Computed values

| compound | symmetry | case | theory | work function φ [eV] |
|---|---|---|---|---|
| Sc3Zn3O | Fd-3m | (110) surface, ending in Sc2Zn3O over Zn | DFT (r2SCAN) | 3.5 |
| L12 In3U | - | (110) slab, terminated by 2 In over UIn | DFT (r2SCAN) | 4.0 |
| NiFe2Tb2Si5 | Ibam, #72 | (101) slab | DFT (r2SCAN) | 3.9 |
| BaRu4Sb12 | Im-3 | (110) surface, ending in 2 Sb over Ru2Sb2 | DFT (r2SCAN) | 4.7 |